DFT results

formula	symmetry	system	functional	remark	result
orthorhombic CoZnSn	Cmcm, #63	-	r²SCAN + SOC	-	local orbital moment on Co for spin quantisation along the c axis 0.052 μ_B
orthorhombic C₄H₇ClN₂Na₂O₄S	Imma, #74	S-site vacancy	r²SCAN+rVV10 with HSE06 band edges	-	unpaired-spin count for q = +1 1; unpaired-spin count for q = 0 0.00
tetragonal La₂AuZn₄Ga₃	P4̄m2, #115	-	r²SCAN	metallic, and in good metals electrons carry most of the heat	Pugh ratio (K/G) 1.98; longitudinal wave velocity 4.20 km/s; shear sound velocity 2.31 km/s; v_m 2.57 km/s; characteristic Debye temperature Θ 283 K; lower limit of lattice thermal conductivity 0.67 W/m·K
monoclinic Gd₄Ni₆Al₂₃	C2/m, #12	-	r²SCAN	-	E_f -0.53 eV atom⁻¹
tetragonal AgCuAl₂Te₄	I4̄2m, #121	Al-site vacancy	r²SCAN+rVV10 with HSE06 band edges	further charges may be stable	charge-state transition level (−2/−3) referenced to the VBM 1.18 eV; charge-state transition level (−2/−3) under the CBM 0.32 eV
half-Heusler VCoSb	-	under 2.5 GPa	MS-PBEl	-	N(E) within ~0.2 eV of E_F 1.015 states/eV per atom; average Fermi velocity 1.266 10⁵ m/s; degree of spin polarisation around E_F 98.66 %; maximum site-projected spin moment 1.361 μ_B
rhombohedral ZrTeHBr	R3m, #160	-	r²SCAN+D3(BJ)	without LO-TO splitting	highest optical phonon frequency at Γ 1065 cm⁻¹
monoclinic NaBaCuO₂	P2/c, #13	-	r²SCAN	-	electron band mass 0.58 m0
Hf4GaPb	I422	on the lattice of Hf4AlPb	PBEsol	-	N(E) within ~0.2 eV of E_F 0.610 states/eV per atom
tetragonal TiMnCo₂Pt₂Al₂	P4̄m2, #115	-	r²SCAN	-	Im ε_inter at ħω = 3 eV 19; Im ε_inter at ħω = 5 eV 8.9
monoclinic LaBiO₂Se	P2₁/m, #11	-	r²SCAN	-	theoretical direct-gap volume deformation potential a_V -3.49 eV; bulk modulus (K) 77.3 GPa
Y4Mo2Si3C3	C2/c	-	r²SCAN	-	E_f -0.56 eV atom⁻¹
monoclinic MgNi₃Al₉	C2/m, #12	-	r²SCAN	-	second-order elastic constant C11 221 GPa; second-order elastic constant C12 61.9 GPa; second-order elastic constant C13 67.0 GPa; second-order elastic constant C22 210 GPa; second-order elastic constant C23 73.0 GPa; second-order elastic constant C33 222 GPa
hexagonal LiTaW₂ON₄	P6̄c2, #188	-	r²SCAN	-	magnetization M 0.00 Bohr magnetons per atom
monoclinic LiNbI₆	C2/m, #12	-	r²SCAN+rVV10	-	m*_DOS,h 2.1 m0; effective density of states at the valence band edge at 300 K 7.7e+19 cm^-3; energy offset between the first and second valence bands 0.04 eV
amorphous Ti54Zr33Ta13 oxide	-	-	r²SCAN+rVV10	a learned potential made the glass	density (d) 5.120 g cm⁻³; elastic modulus 120.784 GPa; average cation coordination 5.995; bond length (mean) 2.020 Å; formation energy -3.375 eV atom⁻¹
triclinic ordered Rb₀.₅K₀.₅FeBr₄	P1̄, #2	-	r²SCAN+U+rVV10	-	Neel temperature 30 K; mean-field estimate of the ordering temperature 40 K; Weiss temperature -23 K; magnon energy bandwidth 4.9 meV; maximum magnon velocity 2.3 km/s; minimum magnon velocity v_min 1.6 km/s
orthorhombic barium metaniobate (BaNb₂O₆)	Pbam, #55	-	r²SCAN	-	Ba-projected mean phonon frequency 93 cm⁻¹; Nb-projected mean phonon frequency 249 cm⁻¹; O-projected mean phonon frequency 416 cm⁻¹
ScAl7N8	Cm	self-trapped hole	r²SCAN	-	trapping energy 0.41 eV; trap level above the valence band edge 1.03 eV; energy cost of the lattice distortion 0.62 eV
triclinic AuGaBrCl₃	P1, #1	-	r²SCAN+rVV10	-	m* of holes at 10° from the normal to (001) 0.65 m0; hole mass 21° off [110] 1.7 m0; hole effective mass at 20° from the a axis 2.4 m0
monoclinic UCuSb₂	P2₁/m, #11	-	r²SCAN	-	m(U) 2.56 μ_B
trigonal Ba₃CaRu₂O₉	P3̄m1, #164	(011̄1)-oriented surface, CaRu₂O₆-terminated, with O beneath and, on the other side, O-terminated, with Ba₃O beneath	r²SCAN	-	mean E_surf 1.13 J/m^2; height of occupied surface states above the valence-band maximum (VBM) 0.51 eV; mean direction-averaged surface stress (tensile positive) 1.7 N/m
orthorhombic CsYZnTe₂Se	Cmcm, #63	-	r²SCAN+rVV10	-	E_above_hull 4 meV atom⁻¹; cohesive energy E_c 3.85 eV atom⁻¹; theoretical density 5.23 g cm⁻³; SOC-corrected formation energy -1.421 eV atom⁻¹
orthorhombic LaPtGe₂	Cmcm, #63	(001)-oriented surface, 6.6 Å slab	rev-vdW-DF2	doubtful: it includes the strain energy of another functional's geometry	γ_surf 1.16 J/m^2